Computed values

With r²SCAN, we obtain for Hf2Ti2Nb2CdB10O2 in P-6m2, No. 187 an average volume per atom of 10.4 Å³ per atom.
With r²SCAN, we obtain for the Cr-Ru-Ir compound Cr6RuIr5 in Immm, No. 71 a density of states at the Fermi level with spin-orbit coupling of 1.26 per eV per atom and an E_coh with spin-orbit coupling of 5.08 eV per atom.
Calculations on lithium platinum hydride (Li2PtH6) in Fm-3m, No. 225 (uniaxial strain ε = +2% along [110]) with HSE06 yield a theoretical energy gap of 3.84 eV.
With r²SCAN, we obtain for the Ni-Cu compound NiCu3 in Cmmm, No. 65 an unscreened Drude ħω_p of 6.05 eV, a minimum unscreened ħω_p over polarizations of 5.95 eV, a lowest-energy plasmon of 10.58 eV, a localised surface plasmon Q factor (−ε1/ε2) for 633 nm light of 0.72, a solar absorptance of an opaque sample of 30 % and a visible light transmission (VLT) through a 10 nm film of 26 %.
Calculations on the Rh-In-Ga compound Rh4In3Ga in P4/mmm, No. 123 with r²SCAN yield an unscreened Drude ħω_p of 4.97 eV, a minimum unscreened ħω_p over polarizations of 4.74 eV, a lowest-energy plasmon of 12.14 eV, a solar absorptance of an opaque sample of 45 %, a visible light transmission (VLT) through a 10 nm film of 31 % and a hyperbolic window width of 0.00 eV.
Calculations on A15 Mo3Os in Pm-3n, No. 223 with r²SCAN yield an unscreened Drude ħω_p of 5.11 eV, a lowest-energy plasmon of 11.27 eV, a localised surface plasmon Q factor (−ε1/ε2) for 633 nm light of 0.31, a solar absorptance of an opaque sample of 28 %, a visible light transmission (VLT) through a 10 nm film of 12 % and an average interband contribution to Im(ε) in the 800–2500 nm range of 87.
Calculations on InGeWO6 in P4_2nm, No. 102 with r2SCAN+U yield a spacing between the uppermost valence band and the next one of like spin of 0.95 eV.
With r2SCAN+rVV10 with HSE06 band edges, we obtain for the Mg_i defect in anti-La2O3-type Mg3Sb2 (under the most favorable growth conditions for the defect) (remark: further charges may be stable) an energy of defect formation with the Fermi level at the gap centre of 0.83 eV.
Calculations on kagome Fe3Sn2 with r²SCAN yield a N(EF) of 0.53 per eV per atom.
Calculations on Ba3MgN2O in P4/mmm with r²SCAN yield a min. optical phonon freq. at Γ (imag. as negative) of 39.55 cm^-1.
With r2SCAN+rVV10, we obtain for CuAu(101) in contact with cuprite-type Cu2O(111) (remark: this method failed a lab check: a work of adhesion's change between two substrates) an ideal work of separation of 1.80 J/m² and a min(W_sep, 2γ_metal) of 1.80 J/m².
With r2SCAN+rVV10, we obtain for C10H13ClN4O in Cc an electron DOS mass mde of 9.9 m0, a Nc at 300 K of 7.8e+20 cm⁻³, a CB1–CB2 separation of 0.00 eV, a hole effective mass of 7.9 m0, a hole density-of-states effective mass of 9.7 m0 and a 300 K effective density of valence-band states NV of 7.6e+20 cm⁻³.